| compound | theory | thermal trap depth (1st electron) [eV] | optical depth of the first trapped electron [eV] | defect correlation energy U [eV] | E$_{b}$ [eV] |
|---|---|---|---|---|---|
| threefold-coordinated F next to Sn in HfO$_{2}$ at Δμ(O) = −2 eV | r²SCAN (Freysoldt) | 0.865 | 2.11 | -0.277 | 0.0293 |